Calculated properties

MACE-MPA-0 (machine-learned potential) run on TiSiO4 (#119) finished: cell volume V (Z = 2) = 124.0 Å³
MACE-MPA-0 (a learned potential that was trained on PBE), at its own relaxed structure and not DFT's run on fluorite-type HgF2 finished: volume of the conventional unit cell = 182.3 Å³, number of atoms in the cell = 12
PET-OMat-S (machine-learned potential) run on TiNbRu3Al3 (#25) finished: conventional cell volume (8 atoms) = 120.2 Å³, volume per atom = 15.03 Å³
DFT (r2SCAN) run on KAlMo2O8 (#164) finished: volume of the unit cell = 187.7 Å³, number of formula units Z = 1
DFT (r2SCAN) run on Cs2TeO4 (#62) finished: unit cell volume = 670.0 Å³, number of formula units Z = 4
r2SCAN+rVV10 run on TmCu2Ge2 (#139) finished: unit cell volume (Z = 2) = 160.9 Å³
DFT (r2SCAN) run on Na2HgSnS4 (I-4) finished: unit cell volume (16 atoms) = 431.5 Å³
HISS run on Mg2PdNi (P4/mmm) finished: cell volume V (4 atoms) = 59.05 Å³
PET-MAD-S 1.6 (machine-learned potential) run on Ge2N2O (#36) finished: cell volume = 275.0 Å³, number of formula units Z = 4
rVV10 run on zincblende BeSe finished: conventional cell volume = 141.2 Å³, number of formula units Z = 4
hybrid DFT (HSE06) run on RhPb2 (#225) finished: cell volume = 284.8 Å³, number of formula units Z = 4
MACE-MPA-0 (machine-learned potential) run on RbVO2 (P4/mmm) finished: volume of the unit cell = 61.37 Å³, number of formula units Z = 1, volume per atom = 15.34 Å³
SevenNet-l3i5 (machine-learned potential) run on RuRh2Pt (#119) finished: volume of the unit cell = 116.5 Å³, number of atoms in the cell = 8
DFT (r2SCAN) run on K3HgInTeS3 (P21/c) finished: cell volume (Z = 4) = 1148 Å³
DFT (r2SCAN) run on LiBC (P63/mmc) finished: conventional cell volume (Z = 4) = 91.68 Å³, volume per atom = 7.640 Å³
DFT (r2SCAN) run on IrPdAl2 (#123) finished: volume of the conventional unit cell = 55.48 Å³, number of formula units Z = 1
revPBE+D3 run on EuAuSb (#194) finished: unit cell volume (6 atoms) = 149.0 Å³, volume per atom = 24.83 Å³
DFT (PBEsol) run on LuSe2 (#12) finished: volume of the unit cell (Z = 4) = 307.3 Å³
MACE-MPA-0 (machine-learned potential) run on WSeO6 (#123) finished: unit cell volume = 108.9 Å³, number of atoms in the cell = 8
hybrid DFT (HSE06) run on Sr2SeH2 (#139) finished: cell volume V (Z = 2) = 202.4 Å³, volume per atom = 20.24 Å³
r2SCAN-L run on LiCu2Si (#225) finished: cell volume = 187.9 Å³, number of formula units Z = 4
r2SCAN-L run on Ti2FeCu (#123) finished: conventional cell volume = 54.32 Å³, number of atoms in the cell = 4
MACE-MPA-0 (machine-learned potential) run on Mg3Y3Au2Ag (#189) finished: unit cell volume = 210.5 Å³, number of atoms in the cell = 9
HSEsol run on MgP2 (#33) finished: unit cell volume = 272.4 Å³, number of formula units Z = 4, volume per atom = 22.70 Å³
DFT (LDA) run on TaO2 (#164) finished: cell volume = 35.62 Å³, number of formula units Z = 1
Stillinger-Weber (force field) run on Cd5ZnS2Te4 (#156) finished: unit cell volume = 357.5 Å³, number of formula units Z = 1
DFT (PBE) run on cooperite (PtS) finished: cell volume V (Z = 2) = 76.24 Å³
DFT (PBEsol) run on MgZn2CdO4 (#6) finished: unit cell volume (8 atoms) = 103.0 Å³, volume per atom = 12.87 Å³
EAM (force field) run on ZrTa2W (#123) finished: unit cell volume = 72.69 Å³, number of atoms in the cell = 4
BEEF-vdW run on YbNi4Au (#216) finished: volume of the conventional unit cell = 338.4 Å³, number of formula units Z = 4
rigid-ion Morse (force field) run on Ba2SnTiO6 (#225) finished: cell volume V = 536.0 Å³, number of atoms in the cell = 40
revPBE run on LiPdAl2 (#225) finished: conventional cell volume = 233.0 Å³, number of formula units Z = 4, volume per atom = 14.56 Å³